ZnAl2GeN4 (space group I-42m) | r2SCAN | surface energy of the lowest termination of (001) 2.065 J/m²